Within r2SCAN-L, Hf3RuCd2 (space group P4/mmm) is found to have a conventional cell volume (Z = 1) of 118.4 Å³.

Ca2In4SO7 (space group R3m) was studied in SevenNet-0 (machine-learned potential), where its volume of the conventional unit cell (hexagonal axes, 42 atoms) equals 655.9 Å³.

Within vdW-DF2, LaAgSb₂ (space group P4/nmm, No. 129) is found to have a unit cell volume of 240.2 Å³ and a number of formula units Z of 2.

TlUF6 (space group R-3) was studied in optPBE-vdW, where its unit-cell volume (hexagonal axes) equals 429.3 Å³ and its number of formula units Z equals 3.

Within HSEsol, KGe₃As₃ (space group Pnma, No. 62) is found to have a cell volume of 724.1 Å³, a number of atoms in the cell of 28 and a volume per atom of 25.86 Å³.

Within HSE06 hybrid DFT, joegoldsteinite (manganese thiochromite) is found to have a volume of the conventional unit cell of 1046 Å³ and a number of formula units Z of 8.

RhZn₂Ga (space group P2₁/m, No. 11) was studied in r2SCAN meta-GGA, where its unit-cell volume (8 atoms) equals 112.3 Å³.

VMo₇PdAu₃ (space group P4₂mc, No. 105) was studied in r2SCAN meta-GGA, where its cell volume (Z = 2) equals 376.8 Å³ and its volume per atom equals 15.70 Å³.

SrPbTe₂ (space group R3̄m, No. 166) was studied in DFT (PBE), where its unit cell volume (hexagonal axes) equals 443.5 Å³ and its number of atoms in the cell equals 12.

Within r2SCAN meta-GGA, Al₂₄TiB₇N₃₂ (space group P1, No. 1) is found to have a cell volume (Z = 1) of 623.4 Å³.

Within DFT (PBEsol), Nb3Ga2 (space group P4/mbm) is found to have a unit cell volume (10 atoms) of 164.4 Å³.

Within r2SCAN meta-GGA, Mg2SeS (space group R3m) is found to have a unit cell volume (hexagonal axes) of 293.3 Å³ and a number of atoms in the cell of 12.